Computed values

r2SCAN run on Ca6In2N (space group Fm-3m, cubic) finished: root mean square (RMS) electron velocity on the Fermi surface = 4.06 ×10⁵ m/s